{"compound": "Al11Ni4", "space_group": "P-1", "method": "r²SCAN", "DOS at the Fermi level [per eV per atom]": 0.30}
{"compound": "V4Zn2O9", "space_group": "P-1", "method": "r2SCAN+U shifted to the HSE06 gap", "index of refraction at 17° to the b-axis for a wavelength of 589 nm": 1.56, "principal refractive index at 589 nm (axis inclined 28° to c)": 2.11, "589 nm refractive index along an indicatrix axis inclined at 28° to a": 2.21}